Simulation summary

Compound & Space group & Functional & Plasma frequency [eV] & Rms Fermi velocity [×10⁵ m/s] & Resistivity times mean free path [×10⁻¹⁶ Ω m²] & Lowest plasma frequency [eV] & Highest plasma frequency [eV] & Resistivity times mean free path along best axis [×10⁻¹⁶ Ω m²] \\
\hline
YAu$_{3}$Ga$_{2}$ & #12 & DFT (r2SCAN) & 3.79 & 5.59 & 20.2 & 3.13 & 4.56 & 14.0 \\